Simulation summary

When tetragonal LaSc3Zn4 [P4/mmm] is calculated with DFT (r2SCAN), the G-modulus is 34.4 GPa, the Young's modulus E is 88.4 GPa, the lateral contraction ratio ν is 0.29, the mass per unit volume is 5.41 g cm⁻³, the incompressibility K is 68.8 GPa and the A^U is 0.98.
We ran DFT (r2SCAN) on triclinic PdP3O9 [P-1] and found that its G-modulus is 28.5 GPa, its Young's modulus E is 63.5 GPa, its lateral contraction ratio ν is 0.12, its mass per unit volume is 3.14 g cm⁻³, its incompressibility K is 25.8 GPa and its A^U is 0.97.